Computed values

[r²SCAN+rVV10] RbAt₂F (P4/mmm): rubidium 4p occupation number per atom = 6.0, VBM-referenced center of mass of the occupied Rb 4p partial DOS = -11.02 eV, astatine 6p occupation number per atom = 4.9, VBM-referenced center of mass of the occupied At 6p partial DOS = -2.17 eV, fluorine 2p occupation number per atom = 5.7, VBM-referenced center of mass of the occupied F 2p partial DOS = -4.19 eV
[r²SCAN+U] Cs2NpF8 (I4/mmm): cesium 5p occupation number per atom = 6.0, VBM-referenced center of mass of the occupied Cs 5p partial DOS = -4.87 eV, neptunium 6d occupation number per atom = 1.3, VBM-referenced center of mass of the occupied Np 6d partial DOS = -3.63 eV, neptunium 5f occupation number per atom = 3.2, VBM-referenced center of mass of the occupied Np 5f partial DOS = -2.10 eV